Computed values

We ran r²SCAN on N on S's site next to Nb on W's site in 2H-WS2 (P63/mmc) and found that its lowest total energy found for defects 3.96 Å apart minus that of the nearest pair in the -2 charge state is -0.18 eV, its lowest total energy found for defects 4.6 Å apart minus that of the nearest pair in the -2 charge state is -0.48 eV and its lowest total energy found for defects 5.06 Å apart minus that of the nearest pair in the -2 charge state is -0.19 eV.